Crystal, Symmetry, Case, Functional, Result
AuCuIn4, P4/mmm, "(101) surface, 11.1 Å film", r²SCAN, mean distance to the nearest neighbour 2.750 Å; distance between the film's outermost nuclei 9.351 Å; shortest distance between two atoms 2.716 Å
Mg3Au2Cu, Cmmm, on the lattice of Mg3Ir2Cu, r²SCAN, mean distance to the nearest neighbour 2.650 Å; mean distance from the Au site to its 14 nearest neighbours 2.864 Å
ZrTiAg, P4/nmm, "(101) surface, 9.7 Å film", r²SCAN, mean distance to the nearest neighbour 2.820 Å; distance between the film's outermost nuclei 8.679 Å; shortest distance between two atoms 2.698 Å
TiAuAl, -, "(11-20) film, about 9 Å thick, with Ga for the outermost Al", PBEsol, mean distance to the nearest neighbour 2.650 Å; height between the outermost atoms 6.978 Å; distance from a replaced site to the nearest atom of the rest of the film 2.685 Å
CoPt3, #12, +−+− spin arrangement, PBEsol, mean distance to the nearest neighbour 2.613 Å
Gd3O7Ru, #63, "-2.25% (010) biaxial strain, out-of-plane dimension fixed", PBEsol, mean distance to the nearest neighbour 2.058 Å; shortest distance from O to its first shell of neighbours 1.924 Å; longest distance from O to its first shell of neighbours 2.273 Å
stannite Ag2CdGeSe4, #121, "(100) face, 8.8-Å-thick slab", HSE06, mean distance to the nearest neighbour 2.435 Å; distance between the film's outermost nuclei 9.127 Å; shortest distance between two atoms 2.316 Å
C2O4Pb, #15, cell parameters taken from SnC2O4, r2SCAN+rVV10, mean distance to the nearest neighbour 1.427 Å; mean distance from the Pb site to its 4 nearest neighbours 2.459 Å
YCoGe2, Cmcm, "(100) surface, 8.2 Å film", r²SCAN, mean distance to the nearest neighbour 2.437 Å; distance between the film's outermost nuclei 6.926 Å; shortest distance between two atoms 2.255 Å
Hf2PtSe3Te3, #8, "under uniaxial strain of +1.6% in the [100] direction, other dimensions fixed", HSE06+D3, mean distance to the nearest neighbour 2.635 Å; shortest distance from Pt to its first shell of neighbours 2.523 Å; longest distance from Pt to its first shell of neighbours 2.705 Å
HgPb3SSe3, #6, cell parameters taken from Cd3HgSSe3, HSE06, mean distance to the nearest neighbour 2.703 Å; mean distance from the Pb site to its 4 nearest neighbours 2.962 Å